Simulation summary

r²SCAN gives SmPS [Pnma, no. 62] (at 300 K) a lattice contribution to the thermal conductivity parallel to a of 6.5 W/(m K), a κph ∥ b of 8.3 W/(m K) and a c-axis lattice thermal conductivity of 3.3 W/(m K).